Computed values

Calculations on KNaSnBr6 (space group P-31c) with r²SCAN+rVV10 yield a magnitude of the Br quadrupole coupling constant of 288 MHz and a maximum bromine nuclear quadrupole resonance (NQR) frequency of 145 MHz.
With DFT (r2SCAN), we obtain for RbMgGaF6 (space group Imma) a magnitude of the Mg quadrupole coupling constant of 6.62 MHz, a maximum magnesium nuclear quadrupole resonance (NQR) frequency of 1.97 MHz, an electric field gradient Vzz at Ga of 4.88 ×10²¹ V/m², a Ga quadrupolar asymmetry parameter ηQ of 0.16, a magnitude of the Ga quadrupole coupling constant of 20.2 MHz and a maximum gallium nuclear quadrupole resonance (NQR) frequency of 10.1 MHz.
Calculations on Mg14NiGa (space group Amm2) with DFT (r2SCAN) yield a magnitude of the Ga quadrupole coupling constant of 8.15 MHz and a maximum gallium nuclear quadrupole resonance (NQR) frequency of 4.54 MHz.
With r²SCAN+rVV10, we obtain for SrCaAg2Bi2 (space group P-3m1) a magnitude of the Bi quadrupole coupling constant of 268 MHz and a maximum bismuth nuclear quadrupole resonance (NQR) frequency of 44.7 MHz.
With r²SCAN+rVV10, we obtain for Rb3BiSc2Se6 (space group C2/m) a magnitude of the Sc quadrupole coupling constant of 2.44 MHz and a maximum scandium nuclear quadrupole resonance (NQR) frequency of 0.521 MHz.
Calculations on CaInGa6 (space group Pmm2) with DFT (r2SCAN) yield a magnitude of the In quadrupole coupling constant of 57.5 MHz and a maximum indium nuclear quadrupole resonance (NQR) frequency of 9.30 MHz.
With r²SCAN+rVV10, we obtain for C10H16ClN2S4Sb (space group P-1) a magnitude of the Cl quadrupole coupling constant of 22.7 MHz and a maximum chlorine nuclear quadrupole resonance (NQR) frequency of 11.3 MHz.
With r²SCAN+rVV10, we obtain for Y3Ag3HfSe8 (space group R-3m) a magnitude of the Hf quadrupole coupling constant of 26.4 MHz and a maximum hafnium nuclear quadrupole resonance (NQR) frequency of 5.66 MHz.
With r²SCAN+rVV10, we obtain for Cs2CuI2Cl4 (space group I4/mmm) a magnitude of the Cu quadrupole coupling constant of 5.63 MHz, a maximum copper nuclear quadrupole resonance (NQR) frequency of 2.82 MHz, an electric field gradient Vzz at I of 137 ×10²¹ V/m², an I quadrupolar asymmetry parameter ηQ of 0.00, a magnitude of the I quadrupole coupling constant of 2281 MHz and a maximum iodine nuclear quadrupole resonance (NQR) frequency of 684 MHz.
With DFT (r2SCAN), we obtain for Ti5Zn2In (space group I4/mmm) a magnitude of the In quadrupole coupling constant of 44.8 MHz and a maximum indium nuclear quadrupole resonance (NQR) frequency of 7.47 MHz.
Calculations on Y6Cu2N (space group P21/c) with DFT (r2SCAN) yield a magnitude of the N quadrupole coupling constant of 0.183 MHz and a maximum nitrogen nuclear quadrupole resonance (NQR) frequency of 0.161 MHz.
Calculations on ScCoGa4 (space group Cmcm) with DFT (r2SCAN) yield a magnitude of the Co quadrupole coupling constant of 27.9 MHz and a maximum cobalt nuclear quadrupole resonance (NQR) frequency of 5.89 MHz.
Calculations on RbBa2PuI8 (space group P2/m) with r²SCAN+U yield a magnitude of the Ba quadrupole coupling constant of 17.3 MHz and a maximum barium nuclear quadrupole resonance (NQR) frequency of 9.78 MHz.
With DFT (r2SCAN), we obtain for Li7CoN4 (space group P42/nmc) a magnitude of the N quadrupole coupling constant of 2.77 MHz and a maximum nitrogen nuclear quadrupole resonance (NQR) frequency of 2.23 MHz.
With r²SCAN+rVV10, we obtain for RbHg2InBr8 (space group P-1) a magnitude of the In quadrupole coupling constant of 176 MHz and a maximum indium nuclear quadrupole resonance (NQR) frequency of 29.3 MHz.
Calculations on NbMnCoIr (space group Pmmm) with DFT (r2SCAN) yield a magnitude of the Mn quadrupole coupling constant of 14.8 MHz, a maximum manganese nuclear quadrupole resonance (NQR) frequency of 4.41 MHz, an electric field gradient Vzz at Co of 1.60 ×10²¹ V/m², a magnitude of the Co quadrupole coupling constant of 16.2 MHz and a maximum cobalt nuclear quadrupole resonance (NQR) frequency of 3.47 MHz.
With r²SCAN+U, we obtain for Ca2CrTiO6 (space group P21/c) a magnitude of the Cr quadrupole coupling constant of 28.4 MHz, a maximum chromium nuclear quadrupole resonance (NQR) frequency of 14.2 MHz, an electric field gradient Vzz at Ti of -2.69 ×10²¹ V/m², a Ti quadrupolar asymmetry parameter ηQ of 0.69, a magnitude of the Ti quadrupole coupling constant of 16.1 MHz and a maximum titanium nuclear quadrupole resonance (NQR) frequency of 3.27 MHz.
Calculations on Mn2CuAl3 (space group P4/mmm) with DFT (r2SCAN) yield a magnitude of the Cu quadrupole coupling constant of 5.14 MHz and a maximum copper nuclear quadrupole resonance (NQR) frequency of 2.57 MHz.
Calculations on Cu2InGe (space group P21/m) with DFT (r2SCAN) yield a magnitude of the In quadrupole coupling constant of 84.7 MHz, a maximum indium nuclear quadrupole resonance (NQR) frequency of 13.9 MHz, an electric field gradient Vzz at Ge of -8.92 ×10²¹ V/m², a Ge quadrupolar asymmetry parameter ηQ of 0.37, a magnitude of the Ge quadrupole coupling constant of 42.3 MHz and a maximum germanium nuclear quadrupole resonance (NQR) frequency of 6.97 MHz.
With DFT (r2SCAN), we obtain for dolomite CaMg(CO3)2 a magnitude of the O quadrupole coupling constant of 7.64 MHz and a maximum oxygen nuclear quadrupole resonance (NQR) frequency of 2.04 MHz.
With DFT (r2SCAN), we obtain for SrTa2F11 (space group Ibam) a magnitude of the Ta quadrupole coupling constant of 1845 MHz and a maximum tantalum nuclear quadrupole resonance (NQR) frequency of 375 MHz.
Calculations on TiNiAl2 (space group P4/mmm) with DFT (r2SCAN) yield a magnitude of the Ni quadrupole coupling constant of 6.46 MHz, a maximum nickel nuclear quadrupole resonance (NQR) frequency of 3.23 MHz, an electric field gradient Vzz at Al of -0.94 ×10²¹ V/m², an Al quadrupolar asymmetry parameter ηQ of 0.00, a magnitude of the Al quadrupole coupling constant of 3.33 MHz and a maximum aluminum nuclear quadrupole resonance (NQR) frequency of 0.998 MHz.
With DFT (r2SCAN), we obtain for Au6ZnIn (space group P4/mmm) a magnitude of the In quadrupole coupling constant of 20.8 MHz and a maximum indium nuclear quadrupole resonance (NQR) frequency of 3.47 MHz.
With DFT (r2SCAN), we obtain for Y4CoZn (space group C2/c) a magnitude of the Zn quadrupole coupling constant of 9.81 MHz and a maximum zinc nuclear quadrupole resonance (NQR) frequency of 2.69 MHz.
Calculations on Ba2Ag3InSn4 (space group P-4m2) with DFT (r2SCAN) yield a magnitude of the In quadrupole coupling constant of 119 MHz and a maximum indium nuclear quadrupole resonance (NQR) frequency of 19.8 MHz.
With r²SCAN+U, we obtain for PbCd2Ni6Te3O18 (space group P63/m) a magnitude of the Ni quadrupole coupling constant of 8.91 MHz, a maximum nickel nuclear quadrupole resonance (NQR) frequency of 4.53 MHz, an electric field gradient Vzz at Te of 1.80 ×10²¹ V/m² and a Te quadrupolar asymmetry parameter ηQ of 0.71.
With r²SCAN+U, we obtain for RbCuPdF5 (space group Imma) a magnitude of the Cu quadrupole coupling constant of 158 MHz and a maximum copper nuclear quadrupole resonance (NQR) frequency of 79.2 MHz.
Calculations on C12H7BrN2O2S (space group P-1) with r²SCAN+rVV10 yield a magnitude of the Br quadrupole coupling constant of 599 MHz and a maximum bromine nuclear quadrupole resonance (NQR) frequency of 300 MHz.
Calculations on LaCuZr2N4 (space group Cmcm) with DFT (r2SCAN) yield a magnitude of the Cu quadrupole coupling constant of 1.39 MHz, a maximum copper nuclear quadrupole resonance (NQR) frequency of 0.698 MHz, an electric field gradient Vzz at Zr of 3.53 ×10²¹ V/m², a Zr quadrupolar asymmetry parameter ηQ of 0.81, a magnitude of the Zr quadrupole coupling constant of 15.0 MHz and a maximum zirconium nuclear quadrupole resonance (NQR) frequency of 4.10 MHz.
With r²SCAN+rVV10, we obtain for C9H10BrNO4S (space group P-1) a magnitude of the S quadrupole coupling constant of 5.85 MHz, a maximum sulfur nuclear quadrupole resonance (NQR) frequency of 2.93 MHz, an electric field gradient Vzz at Br of 73.2 ×10²¹ V/m², a Br quadrupolar asymmetry parameter ηQ of 0.09, a magnitude of the Br quadrupole coupling constant of 546 MHz and a maximum bromine nuclear quadrupole resonance (NQR) frequency of 274 MHz.
With DFT (r2SCAN), we obtain for TaNiRhIr (space group Pmmm) a magnitude of the Ni quadrupole coupling constant of 1.96 MHz, a maximum nickel nuclear quadrupole resonance (NQR) frequency of 1.05 MHz, an electric field gradient Vzz at Rh of 6.13 ×10²¹ V/m² and a Rh quadrupolar asymmetry parameter ηQ of 0.32.
With DFT (r2SCAN), we obtain for Ba2PaZrO6 (space group P4/mmm) a magnitude of the Zr quadrupole coupling constant of 31.5 MHz and a maximum zirconium nuclear quadrupole resonance (NQR) frequency of 9.46 MHz.